Formula & System & Method & Conduction band minimum below the vacuum level [eV] \\
\hline
orthorhombic calcium zirconium oxide & (001) slab, 11.1 Å thin film & MS1 & 1.52 \\